Calculated properties

Within r2SCAN+rVV10, glassy Si37Ca2.4O29.1N31.5 (remark: a learned potential made the glass) is found to have a glass-limit thermal conductivity at 300 K from Cahill's formula of 1.4 W m⁻¹ K⁻¹, a high-temperature limit of the Cahill-Pohl minimum thermal conductivity of 1.9 W m⁻¹ K⁻¹, a compressional wave velocity of 8.48 km/s and a transverse sound velocity of 4.88 km/s.
Within r2SCAN+rVV10, glassy tin-germanium-tellurium (12 at.% Sn, 25 at.% Ge and 63 at.% Te) (remark: a learned potential made the glass; its conductivities tend to be high) is found to have a glass-limit thermal conductivity at 300 K from Cahill's formula of 0.27 W m⁻¹ K⁻¹, a high-temperature limit of the Cahill-Pohl minimum thermal conductivity of 0.27 W m⁻¹ K⁻¹, a compressional wave velocity of 2.41 km/s and a transverse sound velocity of 1.30 km/s.
glassy (Hf0.73Si0.27)O2 was studied in r2SCAN+rVV10 (remark: a learned potential made the glass), where its glass-limit thermal conductivity at 300 K from Cahill's formula equals 0.89 W m⁻¹ K⁻¹, its high-temperature limit of the Cahill-Pohl minimum thermal conductivity equals 0.99 W m⁻¹ K⁻¹, its compressional wave velocity equals 4.60 km/s and its transverse sound velocity equals 2.45 km/s.
glassy germanium-antimony-tellurium (13 at.% Ge, 9 at.% Sb and 78 at.% Te) was studied in r2SCAN+rVV10 (remark: a learned potential made the glass; its conductivities tend to be high), where its glass-limit thermal conductivity at 300 K from Cahill's formula equals 0.23 W m⁻¹ K⁻¹, its high-temperature limit of the Cahill-Pohl minimum thermal conductivity equals 0.23 W m⁻¹ K⁻¹, its compressional wave velocity equals 2.17 km/s and its transverse sound velocity equals 1.16 km/s.
Within r2SCAN+rVV10, glassy Hf29La10.2O35.9N24.9 (remark: a learned potential made the glass) is found to have a glass-limit thermal conductivity at 300 K from Cahill's formula of 0.81 W m⁻¹ K⁻¹, a high-temperature limit of the Cahill-Pohl minimum thermal conductivity of 0.88 W m⁻¹ K⁻¹, a compressional wave velocity of 4.55 km/s and a transverse sound velocity of 2.38 km/s.
glassy Hf-Sc-Al-La-O (cation ratio Hf:Sc:Al:La = 48:23:19:10) was studied in r2SCAN+rVV10 (remark: a learned potential made the glass), where its glass-limit thermal conductivity at 300 K from Cahill's formula equals 0.95 W m⁻¹ K⁻¹, its high-temperature limit of the Cahill-Pohl minimum thermal conductivity equals 1.1 W m⁻¹ K⁻¹, its compressional wave velocity equals 5.09 km/s and its transverse sound velocity equals 2.63 km/s.
Within r2SCAN+rVV10, glassy Ge-doped In2O3 (13 cation % Ge) (remark: a learned potential made the glass) is found to have a glass-limit thermal conductivity at 300 K from Cahill's formula of 0.88 W m⁻¹ K⁻¹, a high-temperature limit of the Cahill-Pohl minimum thermal conductivity of 0.97 W m⁻¹ K⁻¹, a compressional wave velocity of 4.93 km/s and a transverse sound velocity of 2.44 km/s.
glassy Al-doped SiO2 (21 cation % Al) was studied in r2SCAN+rVV10 (remark: a learned potential made the glass), where its glass-limit thermal conductivity at 300 K from Cahill's formula equals 1.1 W m⁻¹ K⁻¹, its high-temperature limit of the Cahill-Pohl minimum thermal conductivity equals 1.2 W m⁻¹ K⁻¹, its compressional wave velocity equals 5.96 km/s and its transverse sound velocity equals 3.52 km/s.
Within r2SCAN+rVV10, glassy Nb-Al-Ti-Ge-O (cation ratio Nb:Al:Ti:Ge = 33:29:20:18) (remark: a learned potential made the glass) is found to have a glass-limit thermal conductivity at 300 K from Cahill's formula of 1.1 W m⁻¹ K⁻¹, a high-temperature limit of the Cahill-Pohl minimum thermal conductivity of 1.2 W m⁻¹ K⁻¹, a compressional wave velocity of 5.60 km/s and a transverse sound velocity of 3.08 km/s.
Within r2SCAN+rVV10, amorphous Ti58Ta42 oxide (remark: a learned potential made the glass) is found to have a glass-limit thermal conductivity at 300 K from Cahill's formula of 0.95 W m⁻¹ K⁻¹, a high-temperature limit of the Cahill-Pohl minimum thermal conductivity of 1.1 W m⁻¹ K⁻¹, a compressional wave velocity of 4.90 km/s and a transverse sound velocity of 2.64 km/s.
Within r2SCAN+rVV10, amorphous Al85Sc15 oxynitride with 50% N (remark: a learned potential made the glass) is found to have a glass-limit thermal conductivity at 300 K from Cahill's formula of 1.4 W m⁻¹ K⁻¹, a high-temperature limit of the Cahill-Pohl minimum thermal conductivity of 2.0 W m⁻¹ K⁻¹, a compressional wave velocity of 8.58 km/s and a transverse sound velocity of 4.76 km/s.
glassy Si27.9La8.5Al4O29.8N29.8 was studied in r2SCAN+rVV10 (remark: a learned potential made the glass), where its glass-limit thermal conductivity at 300 K from Cahill's formula equals 1.2 W m⁻¹ K⁻¹, its high-temperature limit of the Cahill-Pohl minimum thermal conductivity equals 1.4 W m⁻¹ K⁻¹, its compressional wave velocity equals 6.75 km/s and its transverse sound velocity equals 3.71 km/s.
glassy Si/Nb-doped TiO2 (9 cation % Si and 7 cation % Nb) was studied in r2SCAN+rVV10 (remark: a learned potential made the glass), where its glass-limit thermal conductivity at 300 K from Cahill's formula equals 1.2 W m⁻¹ K⁻¹, its high-temperature limit of the Cahill-Pohl minimum thermal conductivity equals 1.5 W m⁻¹ K⁻¹, its compressional wave velocity equals 6.52 km/s and its transverse sound velocity equals 3.51 km/s.
Within r2SCAN+rVV10, glassy (Al0.95La0.05)2O3 (remark: a learned potential made the glass) is found to have a glass-limit thermal conductivity at 300 K from Cahill's formula of 1.4 W m⁻¹ K⁻¹, a high-temperature limit of the Cahill-Pohl minimum thermal conductivity of 1.7 W m⁻¹ K⁻¹, a compressional wave velocity of 7.46 km/s and a transverse sound velocity of 4.07 km/s.
Within r2SCAN+rVV10, glassy ITZO (In:Sn:Zn = 59:31:10) (remark: a learned potential made the glass) is found to have a glass-limit thermal conductivity at 300 K from Cahill's formula of 0.89 W m⁻¹ K⁻¹, a high-temperature limit of the Cahill-Pohl minimum thermal conductivity of 0.99 W m⁻¹ K⁻¹, a compressional wave velocity of 4.99 km/s and a transverse sound velocity of 2.47 km/s.
Within r2SCAN+rVV10, amorphous C63Si32H5 at 2.841 g/cm³ (remark: a learned potential made the glass) is found to have a glass-limit thermal conductivity at 300 K from Cahill's formula of 1.7 W m⁻¹ K⁻¹, a high-temperature limit of the Cahill-Pohl minimum thermal conductivity of 3.0 W m⁻¹ K⁻¹, a compressional wave velocity of 11.0 km/s and a transverse sound velocity of 6.68 km/s.